First-principles data

Compound; Functional; VBM of WSe₂ relative to BaTiO₃ [eV]; CBM of WSe₂ relative to BaTiO₃ [eV]
P6₃/mmc WSe₂ (0001)/Amm2 BaTiO₃ (100); r2SCAN+rVV10 with HSE06 band edges; 1.97; -0.13